{"compound": "RbFeNbTe3", "space_group": "P21/m", "method": "r²SCAN+rVV10", "average net Bader charge per Rb atom [e]": 0.77, "average net Bader charge per Fe atom [e]": 0.39, "average net Bader charge per Nb atom [e]": 1.25, "average net Bader charge per Te atom [e]": -0.80}
{"compound": "CoSi", "space_group": "Pnma, #62", "method": "DFT-LDA", "density of states N(E) averaged over approximately EF ± 0.4 eV [states/eV per atom]": 0.543}
{"compound": "a-Al2O3–La2O3–Y2O3–TiO2 (46.7 mol% Al2O3, 28 mol% La2O3, 12.1 mol% Y2O3, 13.1 mol% TiO2)", "method": "r²SCAN with HSE06's shift", "remark": "a learned potential made the glass", "calculated optical band gap (Tauc) [eV]": 4.601, "n at 633 nm": 1.878}
{"compound": "V6AuAl5", "space_group": "Immm, #71", "method": "r²SCAN", "V spin moment magnitude (with SOC) [Bohr magnetons]": 1.75}
{"compound": "NaFeW2O8", "space_group": "P2/c, #13", "method": "r²SCAN+U", "electron effective mass mn* (density of states) [m₀]": 17, "electron effective density of states (Nc) at room temperature [per cm³]": 1.8e+21, "energy separation to the next conduction band of the same spin [eV]": 0.04, "hole effective mass mp* [m₀]": 5.4, "m*_DOS,h [m₀]": 5.4, "effective valence band density of states (300 K) [per cm³]": 3.1e+20}
{"compound": "Au(001) on MgAl2O4(001) (spinel structure)", "method": "r²SCAN+rVV10 with HSE06 band edges", "Schottky barrier to the conduction band [eV]": 3.35}
{"compound": "CuMgVO4", "space_group": "Cmcm, #63", "method": "r²SCAN", "√⟨u_a²⟩ of V at 298 K [Å]": 0.066, "RMS atomic displacement (V, b axis, 298 K) [Å]": 0.066, "u_rms,∥c(V, 298 K) [Å]": 0.070, "√⟨u_a²⟩ of O at 298 K [Å]": 0.087, "RMS atomic displacement (O, b axis, 298 K) [Å]": 0.086, "u_rms,∥c(O, 298 K) [Å]": 0.083}
{"compound": "MgSi(BO3)2", "space_group": "R-3, #148", "system": "absolute temperature 300 K", "method": "r²SCAN", "upper cut-off frequency enclosing 50% of the integrated spectral thermal conductivity κ(ω) [cm-1]": 161, "upper cut-off frequency enclosing 90% of the integrated spectral thermal conductivity κ(ω) [cm-1]": 343}
{"compound": "La5Ni6", "space_group": "Cmmm", "method": "r²SCAN", "La-5d N(EF) per eV per La atom": 0.91, "La-4f N(EF) per eV per La atom": 0.082, "Ni-3d N(EF) per eV per Ni atom": 0.49}
{"compound": "Na4CdH6", "space_group": "Cc, #9", "method": "r²SCAN", "convex hull distance ΔE_hull [meV atom⁻¹]": 43, "cohesive energy (E_coh) [eV/atom]": 1.93, "ρ_calc [g/cm^3]": 1.96}
{"compound": "Al0.125Ga0.875As/In0.125Al0.3125Ga0.5625As0.8125P0.1875 heterostructure, (001) orientation, at the in-plane lattice constant of GaAs", "method": "HSE06+SOC", "Ec(In0.125Al0.3125Ga0.5625As0.8125P0.1875) - Ec(Al0.125Ga0.875As) [eV]": 0.177, "Ev(Al0.125Ga0.875As) - Ev(In0.125Al0.3125Ga0.5625As0.8125P0.1875) [eV]": 0.150, "calculated band gap Eg of Al0.125Ga0.875As [eV]": 1.44, "calculated band gap Eg of In0.125Al0.3125Ga0.5625As0.8125P0.1875 [eV]": 1.77}
{"compound": "SrBi2Nb2O9", "space_group": "Cmc21, #36", "system": "tin-on-bismuth substitution (Sn_Bi)", "method": "r²SCAN with HSE06 band edges", "E_ZPL (hole capture, initial charge -1) [eV]": 2.26, "relaxation energy for hole capture in charge state -1 [eV]": 1.12, "average vibrational quantum for hole capture by a center of charge -1 [meV]": 43, "lower bound on the Huang–Rhys factor S for hole capture in charge state -1": 26.4, "classical hole capture barrier (q = -1) [eV]": 0.29, "Eem (radiative h⁺ capture, initial charge -1) [eV]": 1.13}
{"compound": "C15 CaRh2", "method": "r²SCAN", "superconducting energy gap [meV]": 3.3, "superconducting gap spread [%]": 19, "London magnetic penetration depth [nm]": 68, "coherence length [nm]": 8.2, "renormalized Sommerfeld coefficient γ0(1 + λep) [mJ/(K² mol of formula units)]": 24, "DOS at EF summed over both spin channels [per eV per atom]": 1.21}
{"compound": "LaCo2Al10", "space_group": "Cmcm", "method": "r²SCAN", "elastic constant C11 [GPa]": 220, "elastic constant C12 [GPa]": 60.7, "elastic constant C13 [GPa]": 67.2, "elastic constant C22 [GPa]": 223, "elastic constant C23 [GPa]": 53.9, "elastic constant C33 [GPa]": 200}
{"compound": "BaSrAgBi", "space_group": "F-43m, #216", "system": "at 2 GPa", "method": "rSCAN", "volume [Å3/atom]": 33}
{"compound": "TlPb2Se3", "space_group": "Immm", "method": "r²SCAN+rVV10", "ρ_calc [g/cm^3]": 8.35, "decomposition energy ΔEd (compound minus competing phases) [meV atom⁻¹]": 27, "cohesive energy (E_coh) [eV/atom]": 3.32, "electronic DOS g(EF) [per eV per atom]": 0.29}
{"compound": "La2Ir4ZnGe3", "space_group": "P-4m2", "method": "r²SCAN", "average net Bader charge per La atom [e]": 1.65, "average net Bader charge per Ir atom [e]": -1.09, "average net Bader charge per Zn atom [e]": 0.35, "average net Bader charge per Ge atom [e]": 0.24}
{"compound": "okayamalite (Ca2B2SiO7)", "system": "+1% [100] uniaxial strain", "method": "GLLB-SC", "remark": "doubtful", "directionally averaged hole effective mass (harmonic mean) [m₀]": 7.228}
{"compound": "Sn5Sb", "space_group": "P6/mmm, #191", "method": "r²SCAN", "width of the hyperbolic region [eV]": 0.00, "average interband ε₂ between 800 and 2500 nm": 42}
{"compound": "La3AlO6", "space_group": "Cmc21, #36", "method": "r²SCAN", "remark": "signs depend on the cell's orientation", "electronic EO coefficient r51^el [pm/V]": -0.33, "electronic EO coefficient r13^el [pm/V]": -0.33, "electronic EO coefficient r23^el [pm/V]": -0.15, "electronic EO coefficient r33^el [pm/V]": 0.40, "electronic EO coefficient r42^el [pm/V]": -0.15}
{"compound": "Mg5CdO6", "space_group": "P2/m", "method": "GGA-PBEsol", "remark": "without LO-TO splitting", "highest Γ-point phonon frequency [cm-1]": 621}
{"compound": "TiCoNiAl", "space_group": "P42/mmc, #131", "method": "HISS", "remark": "doubtful: it includes the strain energy of another functional's geometry", "energy relative to the F-43m ordering [meV atom⁻¹]": 452.2}
{"compound": "Cs3RbNp2Te6", "space_group": "C2/m, #12", "method": "r²SCAN+rVV10", "Np spin moment magnitude (with SOC) [Bohr magnetons]": 3.09}
{"compound": "Rb3TcH8", "space_group": "I-42m, #121", "method": "r²SCAN shifted to the HSE06 gap", "zero-frequency electronic refractive index": 1.78, "ε∞": 3.18, "n(589 nm)": 1.82, "birefringence Δn at long wavelengths": 0.020, "birefringence at a wavelength of 589 nm": 0.027, "Abbe number Vd": 28}